Task: estimate the r²SCAN result for SrLa2Nb2WO12 (space group P21/c).
Answer: r2SCAN phonon thermal conductivity in the a direction at 600 K from Boltzmann transport theory 1.28 W/(m·K), κL along b at 600 K (r2SCAN, phonon BTE) 1.39 W/(m·K), r2SCAN BTE lattice thermal conductivity along c at 600 K 1.51 W/(m·K), Λ at κ_cum/κL = 0.5 (r2SCAN phonon BTE, 600 K) 5.0 nm, average lattice thermal conductivity κL at 600 K without isotope scattering (Boltzmann transport equation, r2SCAN) 1.39 W/(m·K) and fractional four-phonon contribution to the inverse lifetime of heat-carrying phonons at 600 K from Boltzmann transport theory at the r2SCAN level 11.5 %